DFT results

According to DFT (PBE), SnSiO<sub>4</sub> (No. 109) has a volume of the unit cell of 248.4 Å³ and a number of formula units Z of 4.
According to r2SCAN meta-GGA, Na<sub>2</sub>USiO<sub>6</sub> (No. 84) has a volume of the unit cell of 268.4 Å³ and a number of formula units Z of 2.
According to CHGNet 0.3.0 (machine-learned potential), tin (No. 225) has a volume of the unit cell (4 atoms) of 112.5 Å³ and a volume per atom of 28.12 Å³.
At the PBE0 level, perovskite yttrium scandate shows a volume of the unit cell of 243.8 Å³ and a number of atoms in the cell of 20.
According to MS-PBEl, nickel disilicide (No. 58) has a volume of the unit cell of 80.13 Å³ and a number of atoms in the cell of 6.
According to rev-vdW-DF2, TaWS<sub>2</sub>Te<sub>2</sub> (No. 8) has a volume of the unit cell of 264.0 Å³ and a number of atoms in the cell of 12.
According to PET-OMAD-S (machine-learned potential), GeInSbSe<sub>4</sub> (No. 119) has a volume of the unit cell of 345.5 Å³ and a number of atoms in the cell of 14.
According to r2SCAN+rVV10, BiSn<sub>2</sub>Cl<sub>7</sub> (No. 15) has a volume of the unit cell (40 atoms) of 1117 Å³.
According to r2SCAN meta-GGA, Ca<sub>3</sub>PtCu (No. 59) has a volume of the unit cell of 257.2 Å³ and a number of atoms in the cell of 10.
According to DFT-LDA, CsCl-type ScAu has a volume of the unit cell of 36.49 Å³ and a number of formula units Z of 1.
At the WC level, NaTlSe<sub>2</sub>S (No. 8) shows a volume of the unit cell of 262.3 Å³ and a number of formula units Z of 2.
At the HSE06 hybrid DFT level, ZnAl<sub>2</sub>SnN<sub>4</sub> (No. 121) shows a volume of the unit cell (16 atoms) of 188.9 Å³.